{"formula": "VMo", "sg": "Fd-3m", "xc": "r²SCAN", "density of states within about 0.2 eV of the Fermi energy [states/eV per atom]": 0.848, "Fermi velocity averaged over the Fermi surface [10⁵ m/s]": 5.300}
{"formula": "FeP2 (iron diphosphide)", "sg": "I4/mcm", "xc": "PBEsol+SOC", "density of states within about 0.2 eV of the Fermi energy [states/eV per atom]": 0.478}
{"formula": "ZrTaSnS6", "sg": "Cm", "xc": "TM", "density of states within about 0.2 eV of the Fermi energy [states/eV per atom]": 0.259}
{"formula": "Ti2IrNiCu2Al2", "sg": "P-4m2", "xc": "GGA-PBEsol", "density of states within about 0.2 eV of the Fermi energy [states/eV per atom]": 0.645, "Hill shear modulus [GPa]": 58.43, "Young's modulus E in the Hill approximation [GPa]": 158.1, "elastic constant C11 [GPa]": 292.5, "elastic constant C12 [GPa]": 78.06, "elastic constant C13 [GPa]": 162.9}
{"formula": "PdAg4Sn", "sg": "C2/m", "case": "(110) surface plane, 7.6 Å thick", "xc": "r²SCAN+SOC", "density of states within about 0.2 eV of the Fermi energy [states/eV per atom]": 0.334}
{"formula": "Hf2AsP", "sg": "R3m", "xc": "mBEEF", "density of states within about 0.2 eV of the Fermi energy [states/eV per atom]": 0.134}
{"formula": "TmZnAl", "sg": "P63/mmc", "xc": "HSE", "density of states within about 0.2 eV of the Fermi energy [states/eV per atom]": 0.772, "spin polarization around the Fermi energy [%]": -46.62, "largest single-site spin moment (m_max) [Bohr magnetons]": 1.272}
{"formula": "MnNi3Zn2", "sg": "P-3m1", "case": "(10-10) surface plane, 10.4 Å thick", "xc": "HSE", "density of states within about 0.2 eV of the Fermi energy [states/eV per atom]": 0.209, "spin polarization around the Fermi energy [%]": 17.20, "largest single-site spin moment (m_max) [Bohr magnetons]": 4.224}